{"formula": "CsCaAsS₄", "sg": "P2₁/m, No. 11", "xc": "r2SCAN+rVV10", "me* (DOS) [m_e]": 1.1, "CB effective density of states at 300 K [cm⁻³]": 2.9e+19, "CB1–CB2 separation [eV]": 0.16, "effective mass of a hole (m*h) [m_e]": 1.9, "hole density-of-states effective mass [m_e]": 4.8, "effective density of states for holes at T = 300 K [cm⁻³]": 2.6e+20}
{"formula": "K3Mg2PuCl9", "sg": "P-3m1", "xc": "r2SCAN+U", "EFG Vzz (Mg) [×10²¹ V/m²]": 0.084, "ηQ(Mg)": 0.06, "unsigned quadrupole coupling constant (QCC) of Mg [MHz]": 0.402, "Mg NQR frequency ν_NQR (highest line) [MHz]": 0.120}
{"formula": "Ba₂Y(BO₃)₂Cl", "sg": "P2₁/m, No. 11", "xc": "r2SCAN", "2p orbital population per O atom (occupied states)": 5.0, "band center ε_2p − E_VBM of occupied O states [eV]": -2.40, "3p orbital population per Cl atom (occupied states)": 5.8, "band center ε_3p − E_VBM of occupied Cl states [eV]": -2.13}
{"formula": "amorphous SiO2/largely crystalline HfO2 with an oxide layer of 50% B and 50% P", "xc": "r2SCAN", "remark": "a learned potential made the glass", "threshold voltage shift [V]": -0.343, "added thickness [Å]": 3.064, "formation energy per cation from the crystalline oxide [eV]": -0.333}
{"formula": "intermetallic Ti₂CrAg", "sg": "P4/mmm, No. 123", "xc": "r2SCAN", "(ρλ)_max (worst transport axis) [×10⁻¹⁶ Ω m²]": 20.4, "transport spin polarization [%]": 2}
{"formula": "Rb2Hg2UBr6", "sg": "C2/m", "xc": "r2SCAN+rVV10 shifted to the HSE06 gap", "zero-frequency electronic refractive index": 1.87, "high-frequency relative permittivity": 3.50, "optical constant n at 589 nm": 1.94, "long-wavelength Δn": 0.058, "refractive-index anisotropy at 589 nm": 0.084, "photon energy at which the direct absorption coefficient reaches 1 μm⁻¹ [eV]": 2.93}
{"formula": "intermetallic Sc₂CoGa₈", "sg": "P4/mmm, No. 123", "xc": "r2SCAN", "(ρλ)_max (worst transport axis) [×10⁻¹⁶ Ω m²]": 25.5}
{"formula": "Cs₂LiAlH₆ (cesium lithium aluminum hydride)", "sg": "P-3m1, No. 164", "xc": "r2SCAN", "H NQR frequency ν_NQR (highest line) [MHz]": 0.028}
{"formula": "Rb₂TiBr₄F₂", "sg": "I4/mmm, No. 139", "xc": "r2SCAN+rVV10 shifted to the HSE06 gap", "ordinary index no at 589 nm (E ⊥ c)": 2.02, "refractive index along the c axis at 589 nm": 1.72}
{"formula": "tetragonal BaTiO₃", "measured": "density 5.9 g/cm³", "xc": "r2SCAN", "energy above the hull (EAH) [meV/atom]": 0.0, "cohesive energy per atom [eV per atom]": 6.46, "mass per unit volume [g/cm3]": 5.97}
{"formula": "Lu₂Mo₃O₁₂ (lutetium molybdenum oxide)", "sg": "C2/c, No. 15", "case": "at a temperature of 300 K", "xc": "r2SCAN", "Λ_median of heat-carrying phonons [nm]": 8.4, "thermal-conductivity-weighted median phonon group velocity [km s⁻¹]": 2.1, "median relaxation time τ of the heat carriers [ps]": 3.4}
{"formula": "Na₃Y₂PuTe₆ (sodium yttrium plutonium telluride)", "sg": "C2/m, No. 12", "xc": "r2SCAN+rVV10", "energy above the hull (EAH) [meV/atom]": 0.0, "cohesive energy per atom [eV per atom]": 4.07, "mass per unit volume [g/cm3]": 5.51, "formation energy per atom including spin-orbit coupling [eV per atom]": -1.492}
{"formula": "Rh₃V₂O₁₀ (rhodium vanadium oxide)", "sg": "P2₁/c, No. 14", "xc": "r2SCAN+DMFT at 600 K", "smaller of the magnetic-ion shares of the valence and conduction band edge states in DMFT, taken as 0 when no gap exists or a wide band sets it [%]": 0.00}
{"formula": "ScInS₂ (scandium indium sulfide)", "sg": "R-3m, No. 166", "xc": "MACE-MPA-0+D3(BJ) (machine-learned potential)", "ΔEf [eV per atom]": -1.43}
{"formula": "BaCaAg₂As₂ (barium calcium silver arsenide)", "sg": "P-3m1, No. 164", "case": "ε_biax = +2% in the (11-20) plane", "xc": "LDA+SOC", "average volume per atom [Å3/atom]": 23.6}
{"formula": "Ca₃Ag₂Zn₂Sb₄ (calcium silver zinc antimonide)", "sg": "P-3m1, No. 164", "xc": "r2SCAN+rVV10", "5p orbital population per Sb atom (occupied states)": 4.7, "mean energy of the filled antimony 5p states measured from the Fermi level [eV]": -2.91}